{"formula": "lutetium zinc aluminum germanide LuZnAlGe2", "sg": "P3m1", "xc": "r2SCAN meta-GGA", "volume of the conventional unit cell [Å³]": 98.80, "number of formula units Z": 1, "volume per atom [Å³]": 19.76}
{"formula": "C2N2S", "sg": "Fmm2", "xc": "r²SCAN+D4", "unit-cell volume (Z = 4) [Å³]": 400.6}
{"formula": "lanthanum copper zinc silicide LaCuZn2Si", "sg": "Imm2", "xc": "r2SCAN meta-GGA", "unit cell volume (Z = 2) [Å³]": 181.9, "volume per atom [Å³]": 18.19}
{"formula": "calcium scandium tin oxide Ca2Sc2Sn2O", "sg": "I4/mmm", "xc": "r²SCAN+rVV10", "cell volume (Z = 2) [Å³]": 319.6}
{"formula": "ordered Al0.5InGa0.5O3", "sg": "R3", "xc": "SevenNet-l3i5 (machine-learned potential)", "unit cell volume (hexagonal axes, 30 atoms) [Å³]": 330.9, "volume per atom [Å³]": 11.03}
{"formula": "Ba4ZrOs3O12", "sg": "R-3m", "xc": "r2SCAN meta-GGA", "unit cell volume (hexagonal axes, Z = 3) [Å³]": 854.4}
{"formula": "rubidium cadmium chloride Rb4CdCl6", "sg": "R-3c", "xc": "r²SCAN+rVV10", "cell volume V (hexagonal axes, Z = 6) [Å³]": 2037}
{"formula": "intermetallic ScRh2Pb", "sg": "Fm-3m", "xc": "GGA-PBEsol", "cell volume [Å³]": 269.0, "number of formula units Z": 4}
{"formula": "magnesium orthogermanate", "sg": "Imma", "xc": "r2SCAN meta-GGA", "cell volume V (Z = 8) [Å³]": 573.7}
{"formula": "Pt3SSe5", "sg": "P3m1", "xc": "optPBE-vdW", "unit-cell volume [Å³]": 198.3, "number of formula units Z": 1}
{"formula": "tin lanthanum titanium oxide SnLa2TiO6", "sg": "P21/c", "xc": "r2SCAN meta-GGA", "unit-cell volume [Å³]": 287.1, "number of atoms in the cell": 20}
{"formula": "InGa2AlSb3As", "sg": "Cm", "xc": "DFT-LDA", "unit cell volume [Å³]": 442.9, "number of formula units Z": 2}
{"formula": "gold iridium telluride AuIrTe2", "sg": "R-3m", "xc": "GGA-PBEsol", "cell volume V (hexagonal axes, Z = 3) [Å³]": 325.4}
{"formula": "barium manganese tin oxide Ba2MnSnO6", "sg": "P-3m1", "xc": "GGA-PBE", "cell volume V (10 atoms) [Å³]": 158.8}
{"formula": "YLuTaNbO8", "sg": "P2", "xc": "r2SCAN meta-GGA", "cell volume V [Å³]": 144.9, "number of atoms in the cell": 12}
{"formula": "tungsten trisulfide", "sg": "P-421m", "xc": "GGA-PBEsol", "cell volume (16 atoms) [Å³]": 399.2}
{"formula": "ordered Sn0.25Ge0.375Si0.375", "sg": "Cm", "xc": "GFN1-xTB (tight binding)", "volume of the conventional unit cell (16 atoms) [Å³]": 401.7, "volume per atom [Å³]": 25.10}
{"formula": "LaCdAsO", "sg": "P4/nmm", "xc": "r2SCAN meta-GGA", "unit cell volume (Z = 2) [Å³]": 166.4}
{"formula": "zinc-blende Si0.5Ge0.5", "xc": "PET-OMat-S (machine-learned potential)", "unit cell volume [Å³]": 175.6, "number of atoms in the cell": 8}
{"formula": "calcium cadmium phosphide CaCd2P2", "sg": "P-3m1", "xc": "PET-OMat-S (machine-learned potential)", "conventional cell volume (Z = 1) [Å³]": 113.9}
{"formula": "rhodium iridium phosphide RhIrP", "sg": "F-43m", "xc": "r2SCAN meta-GGA", "conventional cell volume [Å³]": 168.7, "number of atoms in the cell": 12}
{"formula": "YF3", "sg": "Pm-3m", "xc": "GGA-PBE", "unit cell volume (Z = 1) [Å³]": 83.98}
{"formula": "Bi2Te2S", "sg": "R-3m", "xc": "HSE06+D3", "conventional cell volume (hexagonal axes, Z = 3) [Å³]": 442.5}
{"formula": "Na2AcYTe4", "sg": "P2/m", "xc": "r2SCAN meta-GGA", "conventional cell volume (8 atoms) [Å³]": 276.3}